DFT results

P2Pd3Sr (space group C2/m, monoclinic) was studied in DFT (r2SCAN), where its real part of the dielectric function at 633 nm equals -4.8 and its ε″(633 nm) equals 9.3. FeNbTe2 (space group Pmna, orthorhombic) was studied in DFT (r2SCAN) (remark: the magnetic order is undecided), where its maximum local magnetic moment equals 2.56 μ_B, its μ_0M_s equals 0.00 T, its absolute value of the spin polarization at EF equals 0.00 % and its ferromagnetic stabilization energy relative to the lowest competing magnetic order equals -1 meV per magnetic atom. Within r2SCAN with spin–orbit coupling, valence-band holes in Mg6SiSn2 (space group Immm, orthorhombic) (remark: The undoped crystal's own electrons and holes change the coefficient by 10 μV/K or more up to 10¹⁸ per cm³ at 300 K, up to 10¹⁹ at 600 K and up to 10²⁰ at 900 K, and the second set's often at heavier doping and lower temperature too. Those values, of which some even have their sign reversed, hang on the gap, and on giving electrons and holes the same relaxation time. r2SCAN usually makes a gap too narrow. HSE06 gives these bands a gap of 0.26 eV) is found to have a 900 K Seebeck coefficient when doped to 1e+18 carriers per cubic centimeter of -100 uV/K, a 900 K Seebeck coefficient when doped to 1e+19 carriers per cubic centimeter of -50 uV/K, a 900 K Seebeck coefficient when doped to 1e+20 carriers per cubic centimeter of 186 uV/K and a 900 K Seebeck coefficient when doped to 1e+21 carriers per cubic centimeter of 99 uV/K. ZnGe2Cl6 (space group C2/c) was studied in r2SCAN+rVV10 shifted to the HSE06 gap, where its long-wavelength index of refraction equals 1.97, its high-frequency dielectric constant ε∞ equals 3.90, its n(589 nm) equals 2.04, its optical anisotropy Δn in the long-wavelength limit equals 0.052, its optical birefringence at 589 nm equals 0.057 and its Abbe number Vd equals 20.